{"formula": "monoclinic SrBe2(PO4)2", "sg": "P2_1/c, #14", "xc": "r²SCAN shifted to the HSE06 gap", "onset of direct absorption at 1 per μm [eV]": 8.84, "calculated onset above band gap [eV]": 1.11, "onset of direct absorption at 10 per μm [eV]": 9.34, "direct absorption at 589 nm [per μm]": 0.00, "efficiency of an ideal solar cell 0.5 μm thick by direct absorption [%]": 0.0}
{"formula": "Sc4AsS2", "sg": "Cmcm", "xc": "r²SCAN", "interband ε2 (0.5 eV)": 68, "interband ε2 (0.75 eV)": 42, "interband ε2 (1 eV)": 27, "interband ε2 (1.25 eV)": 18, "interband ε2 (1.5 eV)": 15, "interband ε2 (2 eV)": 11}
{"formula": "monoclinic Na2NiV2O4F6·2H2O", "sg": "P2_1/c, #14", "xc": "r²SCAN+U", "rms displacement at 298 K (V, a) [Å]": 0.079, "rms displacement at 298 K (V, b) [Å]": 0.083, "rms displacement at 298 K (V, c) [Å]": 0.093, "rms displacement at 298 K (O, a) [Å]": 0.110, "rms displacement at 298 K (O, b) [Å]": 0.118, "rms displacement at 298 K (O, c) [Å]": 0.125}
{"formula": "triclinic C14H12CuN6O2S2", "sg": "P-1, #2", "xc": "r²SCAN+rVV10", "electrons per atom (filled shells, Cu 3d)": 9.2, "band centre from the valence band top (filled shells, Cu 3d) [eV]": -2.75, "electrons per atom (filled shells, C 2p)": 2.4, "band centre from the valence band top (filled shells, C 2p) [eV]": -5.47, "electrons per atom (filled shells, O 2p)": 4.7, "band centre from the valence band top (filled shells, O 2p) [eV]": -4.71}
{"formula": "tetragonal HfTiAg2", "sg": "P4mm, #99", "case": "1/1 SL", "xc": "GGA-PBEsol", "volume [Å³ per atom]": 18}
{"formula": "TlPF6", "sg": "P63/mmc", "xc": "the Bethe-Salpeter equation (on r²SCAN's bands)", "binding energy of the lowest singlet exciton by the Bethe-Salpeter equation [eV]": 1.724, "height of the lowest singlet exciton above the lowest triplet [meV]": 2017.9, "best-polarised oscillator strength of the first bright exciton [per nm³]": 18.5, "total oscillator strength of the first bright exciton [per nm³]": 6.18, "separation of the lowest singlet from the first that isn't dark [meV]": 0.000, "height of the first bright exciton above the lowest singlet [meV]": 0.000}
{"formula": "tetragonal Zr2As", "sg": "I4/mmm, #139", "xc": "HSE", "volume [Å³ per atom]": 20}
{"formula": "monoclinic BaSr2RhO6", "sg": "P2_1/c, #14", "xc": "r²SCAN", "electron density of states mass [m_e]": 6.7, "effective density of conduction states at 300 K [per cm³]": 4.3e+20, "distance to the next conduction band of its spin [eV]": 0.00, "hole mass [m_e]": 15, "hole density of states mass [m_e]": 14, "effective density of valence states at 300 K [per cm³]": 1.4e+21}
{"formula": "tetragonal Ni4Cu(110) surface", "sg": "I4/m, #87", "case": "film thickness 11.7 Å", "xc": "GGA-PBEsol", "mean distance to the nearest neighbour [Å]": 2.401, "distance between the film's outermost nuclei [Å]": 10.64, "shortest distance between two atoms [Å]": 2.339}
{"formula": "monoclinic Tl2HfS3", "sg": "P2_1/m, #11", "case": "sulfur-site vacancy (VS)", "xc": "r²SCAN+rVV10, against HSE06's band edges", "defect's donor level, below the conduction-band bottom [eV]": 0.37, "defect's deepest level, from the nearer band edge [eV]": 0.54}
{"formula": "monoclinic Sr4Zn2SbAsBi2", "sg": "Cm, #8", "xc": "GGA-PBEsol", "lowest optical phonon at the zone centre (negative if imaginary) [cm⁻¹]": 33.39}
{"formula": "α-quartz GeO2", "sg": "P3_121, #152", "case": "substitutional fluorine impurity at the oxygen site paired with a substitutional aluminum impurity at the germanium site (FO–AlGe)", "xc": "HSE", "remark": "Al_Ge–F_O(-2) is lower with its parts further apart; shallow levels aren't counted", "lowest stable charge [e]": -2}
{"formula": "interface between Ni2Si and CdS (10-10)", "xc": "r²SCAN", "interface energy [J/m²]": 1.73}
{"formula": "monoclinic Cr3(PO4)2", "sg": "P2_1/c, #14", "case": "calculated at 300 K", "xc": "r²SCAN+U", "median free path (heat carriers) [nm]": 38, "median speed (heat carriers) [km/s]": 3.1, "median lifetime (heat carriers) [ps]": 9.1}
{"formula": "orthorhombic YSc", "sg": "Pmma, #51", "xc": "r²SCAN", "states at the Fermi level per eV per atom of its element (Y 4d)": 0.72, "states at the Fermi level per eV per atom of its element (Sc 3d)": 0.75}
{"formula": "monoclinic AuS", "sg": "C2/m, #12", "case": "calculated at 300 K", "xc": "r²SCAN+rVV10", "lattice thermal conductivity [W/(m K)]": 9.2, "isotopically pure lattice thermal conductivity [W/(m K)]": 9.2, "lattice thermal conductivity in 100 nm grains [W/(m K)]": 6.2, "lattice thermal diffusivity [mm²/s]": 5.2, "isochoric heat capacity [MJ/(m³ K)]": 1.78, "heat capacity weighted anharmonic linewidth percent of frequency": 1.0}
{"formula": "cubic Y4C3", "sg": "I-43d, #220", "xc": "HSE06 with spin–orbit coupling", "undoped Seebeck coefficient (600 K) [μV/K]": 151, "undoped Seebeck coefficient (900 K) [μV/K]": 177}
{"formula": "Eu3NpO7", "sg": "P-1", "xc": "r²SCAN", "magnetisation [T]": 1.34, "spin polarisation at Fermi level [%]": 100}
{"formula": "orthorhombic Sc2S3", "sg": "Fddd, #70", "case": "substitutional molybdenum impurity at the scandium site (MoSc) (site 1 of 2), on 1 of 16 sublattice sites", "xc": "N12", "net spin moment of the cell [μB]": 3.003, "largest spin moment on one atom [μB]": 1.996}
{"formula": "Pd8AgGa2", "sg": "C2/m", "xc": "r²SCAN", "mean Bader charge (Pd) [e]": -0.19, "mean Bader charge (Ag) [e]": 0.13, "mean Bader charge (Ga) [e]": 0.70}
{"formula": "Nb (110) in contact with ZrO2 (210) (polar orthorhombic hafnia type)", "xc": "r²SCAN+rVV10", "spacing [Å]": 1.40}
{"formula": "orthorhombic Nb5Rh", "sg": "Cmmm, #65", "xc": "r²SCAN", "unscreened plasma energy of free electrons [eV]": 5.38, "least unscreened plasma energy over polarisations [eV]": 4.53, "lowest plasmon [eV]": 10.95, "plasmonic quality −ε1/ε2 at 633 nm": 0.35, "sunlight absorbed by an opaque piece [%]": 31, "daylight through a 10 nm film [%]": 13}
{"formula": "rhombohedral PtN2O2", "sg": "R-3m, #166", "case": "ε_biax = +4.5% in the (0001) plane", "xc": "DFT-LDA", "remark": "doubtful: it relaxed to a cell whose proportions differ from the given one's by over 8%", "energy relative to the unstrained cell [meV/atom]": 40.02, "mean in-plane stress, positive in tension [GPa]": 11.22}
{"formula": "tetragonal SrRhFeB2", "sg": "I-4m2, #119", "xc": "r²SCAN", "remark": "doubtful: a missing or small moment may come from starting with too little spin, or none", "volume [Å³ per atom]": 15}
{"formula": "NbFeSb", "sg": "F-43m", "xc": "HSE06 with spin–orbit coupling", "undoped conductivity over relaxation time (900 K) [×10¹⁸ per Ω m s]": 0.0088}
{"formula": "tetragonal ScAsTe", "sg": "P4/nmm, #129", "xc": "r²SCAN", "formation energy [eV per atom]": -1.1}
{"formula": "trigonal SrHfTeO6", "sg": "P-31c, #163", "xc": "HSE", "electronic permittivity": 3.21, "refractive index": 1.79, "birefringence": 0.191, "reflectance below the gap": 0.080, "electronic polarisability [Å³ per formula unit]": 13.4}
{"formula": "tetragonal PdCrSnO6", "sg": "P4_2nm, #102", "xc": "r²SCAN", "Neel temperature [K]": 37, "mean field temperature [K]": 48, "Curie Weiss temperature [K]": 0.84, "magnon bandwidth [meV]": 20, "fastest magnon speed [km/s]": 5.2, "slowest magnon speed [km/s]": 3.4}
{"formula": "triclinic Mn2NiZn9", "sg": "P-1, #2", "xc": "r²SCAN", "net magnetic moment [μB per atom]": 0.0}
{"formula": "Cs3NaAuI2Cl", "sg": "Pm", "xc": "GGA-PBEsol", "remark": "doubtful", "hole mass (harmonic mean over directions) [m_e]": 1.386}
{"formula": "orthorhombic Ba2GdInTe5", "sg": "Cmc2_1, #36", "xc": "revPBE+D3", "formation energy [eV per atom]": -1.3}
{"formula": "orthorhombic Pr3NbO7(101) surface", "sg": "Cmcm, #63", "case": "a half layer of O termination above O and O, from the bulk band edges", "xc": "HSE", "remark": "4f levels left out", "surface ionization energy [eV]": 7.0}